DFT results

When monoclinic Mo3Na2Te3O16 [#5] is calculated with G0W0@r2SCAN, before the exciton, the theoretical QP gap Eg (G₀W₀, no e–h interaction) is 4.23 eV.